DFT results

Task: estimate the MACE-MPA-0+D3(BJ) (machine-learned potential) result for BiSb₃Te₄Br₄ (Cm).
Answer: unit cell volume 821.5 Å³ and number of formula units Z 2

Q: What does PBE give for La3Pu2Sb3 (P63/mcm)?
A: The cell volume is 505.1 Å³, the number of atoms in the cell is 16 and the volume per atom is 31.57 Å³.

Task: estimate the PET-OMat-S (machine-learned potential) result for KIBr2 (R-3m).
Answer: cell volume V (hexagonal axes) 615.3 Å³, number of formula units Z 3 and volume per atom 51.28 Å³

Q: What does r²SCAN give for the barium zinc aluminum fluoride Ba₂ZnAlF₉ (Pnma)?
A: The unit cell volume is 722.8 Å³, the number of atoms in the cell is 52 and the volume per atom is 13.90 Å³.

Q: What does PET-OMAD-S (machine-learned potential) give for the zirconium titanium vanadium silicide ZrTi₂VSi₄ (Pmmm)?
A: The volume of the unit cell is 116.7 Å³ and the number of formula units Z is 1.

Task: estimate the LDA result for intermetallic Ag₂AuIn₄ (C2/m).
Answer: volume of the unit cell (14 atoms) 305.3 Å³

Q: What does r²SCAN+rVV10 give for the scandium tin nitride Sc₂SnN (P6₃/mmc)?
A: The cell volume is 134.2 Å³ and the number of atoms in the cell is 8.

Q: What does r²SCAN+U give for the barium chromium oxide Ba₃Cr₂O₈ (C2)?
A: The unit-cell volume is 407.9 Å³ and the number of formula units Z is 2.

Q: What does LDA give for the bismuth phosphide BiP (Cmc2₁)?
A: The cell volume is 196.2 Å³, the number of atoms in the cell is 8 and the volume per atom is 24.52 Å³.

Task: estimate the PBEsol result for CuAu3 (Pm-3m).
Answer: unit cell volume (4 atoms) 62.74 Å³ and volume per atom 15.68 Å³

Task: estimate the HSE06 result for Pb4S3Te (C2/m).
Answer: unit cell volume (16 atoms) 454.7 Å³ and volume per atom 28.42 Å³

Task: estimate the PET-OMAD-S (machine-learned potential) result for PbSiGe₂ (Cm).
Answer: unit cell volume (Z = 6) 621.5 Å³

Q: What does optPBE-vdW give for the manganese cobalt gold nitride MnCo₂AuN (P4/mmm)?
A: The cell volume V is 58.99 Å³, the number of atoms in the cell is 5 and the volume per atom is 11.80 Å³.

Q: What does HSE06 give for LaInSe2 (R3m)?
A: The conventional cell volume (hexagonal axes) is 389.0 Å³ and the number of atoms in the cell is 12.

Q: What does PET-MAD-S 1.6+D3(BJ) (machine-learned potential) give for the lithium potassium rubidium fluoride LiK₂Rb₂F₅ (C2/m)?
A: The cell volume is 355.3 Å³ and the number of atoms in the cell is 20.

Q: What does HISS give for Cu3Sn (P63/mmc)?
A: The unit cell volume (Z = 2) is 114.3 Å³ and the volume per atom is 14.29 Å³.